DFT results

Hf$_{3}$NiSe$_{6}$ (space group P6$_{3}$cm) by r2SCAN+rVV10 → electron effective mass in the lightest direction 0.70 m_0, maximum directional electron effective mass 0.96 m_0, energy separation to the next conduction band at the CBM 0.22 eV, minimum energy separation to the next conduction band for states near the CBM 0.08 eV, absolute CBM offset between spin channels 0.00 eV, m$_{h}$* along the lightest direction 0.27 m_0